{"compound": "CuKS3Zr", "space_group": "#63", "method": "DFT-r2SCAN", "hole Frohlich coupling": 2.27, "hole polaron binding [meV]": 70, "hole polaron mass [m_e]": 1.2, "mean longitudinal polar phonon [meV]": 31}
{"compound": "Ba3Ca2SrTe6", "space_group": "#12", "method": "r2SCAN+rVV10 and r2SCAN", "hole Frohlich coupling": 1.57, "hole polaron binding [meV]": 33, "hole polaron mass [m_e]": 0.61, "mean longitudinal polar phonon [meV]": 21}
{"compound": "BeS2Zn", "space_group": "#33", "method": "DFT-r2SCAN", "hole Frohlich coupling": 1.06, "hole polaron binding [meV]": 56, "hole polaron mass [m_e]": 1.3, "mean longitudinal polar phonon [meV]": 53}
{"compound": "AuSiAs", "space_group": "C2", "method": "DFT-r2SCAN", "hole Frohlich coupling": 0.070, "hole polaron binding [meV]": 1.5, "hole polaron mass [m_e]": 0.22, "mean longitudinal polar phonon [meV]": 22}
{"compound": "PS4Sr", "space_group": "#2", "method": "r2SCAN+rVV10 and r2SCAN", "hole Frohlich coupling": 2.21, "hole polaron binding [meV]": 58, "hole polaron mass [m_e]": 1.4, "mean longitudinal polar phonon [meV]": 25}
{"compound": "Nb2O7Sn2", "space_group": "#12", "method": "DFT-r2SCAN", "hole Frohlich coupling": 2.58, "hole polaron binding [meV]": 135, "hole polaron mass [m_e]": 1.5, "mean longitudinal polar phonon [meV]": 51}
{"compound": "AsFS", "space_group": "#11", "method": "r2SCAN+rVV10 and r2SCAN", "hole Frohlich coupling": 1.66, "hole polaron binding [meV]": 68, "hole polaron mass [m_e]": 1.9, "mean longitudinal polar phonon [meV]": 37}
{"compound": "Cs2I5Li3", "space_group": "#12", "method": "r2SCAN+rVV10 and r2SCAN", "hole Frohlich coupling": 6.41, "mean longitudinal polar phonon [meV]": 18}
{"compound": "sodium sulfocyanate (NaSCN)", "space_group": "#62", "method": "DFT-r2SCAN", "hole Frohlich coupling": 6.15, "mean longitudinal polar phonon [meV]": 32}
{"compound": "Ag3BiS6Y2", "space_group": "#12", "method": "DFT-r2SCAN", "hole Frohlich coupling": 1.32, "hole polaron binding [meV]": 36, "hole polaron mass [m_e]": 0.50, "mean longitudinal polar phonon [meV]": 27}
{"compound": "Ba3FGaO4", "space_group": "#140", "method": "DFT-r2SCAN", "hole Frohlich coupling": 8.09, "mean longitudinal polar phonon [meV]": 42}